Calculated properties

FrPbCO3F (P-6m2) by HSE06 hybrid DFT → unit cell volume 131.5 Å³, number of formula units Z 1, volume per atom 18.79 Å³
tetragonal SrHg₂Ge₂ (strontium mercury germanide) (I4/mmm, #139) by rev-vdW-DF2 → unit cell volume (10 atoms) 259.0 Å³
tetragonal Al₂GeTe (I-42d, #122) by r2SCAN meta-GGA → unit cell volume 428.1 Å³, number of formula units Z 4
cubic intermetallic HfOs (Pm-3m, #221) by MACE-MPA-0 (machine-learned potential) → unit cell volume 34.47 Å³, number of formula units Z 1
monoclinic Li₃Co₅O₁₀ (lithium cobalt oxide) (C2/m, #12) by r²SCAN+U → unit cell volume 322.2 Å³, number of formula units Z 2, volume per atom 8.950 Å³
ZnAl₂O₄ spinel (Fd-3m, #227) by DFT (PBEsol) → unit cell volume 531.0 Å³, number of atoms in the cell 56
Ga2TeS (P4/mmm) by PET-OMat-S (machine-learned potential) → unit cell volume 90.31 Å³, number of atoms in the cell 4
orthorhombic intermetallic PtAu₃ (Pmmm, #47) by HSE06 hybrid DFT → unit cell volume (4 atoms) 67.58 Å³
monoclinic Na₂SiN₂ (C2/m, #12) by GAM → unit cell volume (Z = 2) 165.8 Å³
orthorhombic Co₂NiRh₂CuAl₆ (Pmm2, #25) by DFT (PBEsol) → unit cell volume 147.4 Å³, number of atoms in the cell 12, volume per atom 12.29 Å³
SnGeN2 (Ima2) by PET-MAD-S 1.6 (machine-learned potential) → unit cell volume 221.1 Å³, number of formula units Z 4
monoclinic intermetallic MgHg₃RhNi (C2/m, #12) by BLYP → unit cell volume 266.9 Å³, number of formula units Z 2, volume per atom 22.24 Å³
TiTaCo (Fmmm) by EAM (force field) → unit cell volume (Z = 8) 374.1 Å³, volume per atom 15.59 Å³
trigonal intermetallic CrFeBe₄ (P-3m1, #164) by r2SCAN meta-GGA → unit cell volume (12 atoms) 108.2 Å³
Cs2RbSbBr6 (Fm-3m) by HSEsol → unit cell volume 1689 Å³, number of formula units Z 4
tetragonal KAlF₄ (potassium aluminum fluoride) (P4/mmm, #123) by r2SCAN meta-GGA → unit cell volume (6 atoms) 80.76 Å³